First-principles data

1. 1L-SnS/1L-PtS$_{2}$: HSE06 with r2SCAN's spin-orbit shift theoretical band gap of PtS$_{2}$ 2.62 eV, theoretical band gap of SnS 2.13 eV
2. WTeS on Mo0.5W0.5S2: HSE06 with r2SCAN's spin-orbit shift theoretical band gap of Mo$_{0.5}$W$_{0.5}$S$_{2}$ 2.05 eV, theoretical band gap of WTeS 1.65 eV
3. 1L-SnS/1L-SnS$_{2}$: HSE06 with r2SCAN's spin-orbit shift (remark: unreliable, as it has next to no gap) theoretical band gap of SnS$_{2}$ 2.457 eV, theoretical band gap of SnS 2.126 eV
4. 1L-ZrSe$_{2}$/1L-PtSe$_{2}$: HSE06 with r2SCAN's spin-orbit shift theoretical band gap of PtSe$_{2}$ 1.74 eV, theoretical band gap of ZrSe$_{2}$ 1.08 eV
5. MoTe2 on MoSi2N4: HSE06 with r2SCAN's spin-orbit shift theoretical band gap of MoSi$_{2}$N$_{4}$ 2.40 eV, theoretical band gap of MoTe$_{2}$ 1.37 eV
6. 1L-InOCl/1L-PtSTe: HSE06 with r2SCAN's spin-orbit shift theoretical band gap of PtSTe 1.23 eV, theoretical band gap of InOCl 4.25 eV
7. 1L-SrFI/1L-MoS$_{2}$: HSE06 with r2SCAN's spin-orbit shift theoretical band gap of MoS$_{2}$ 2.07 eV, theoretical band gap of SrFI 5.42 eV
8. 1L-SnO/1L-PdS$_{2}$: HSE06 with r2SCAN's spin-orbit shift theoretical band gap of PdS$_{2}$ 2.21 eV, theoretical band gap of SnO 3.96 eV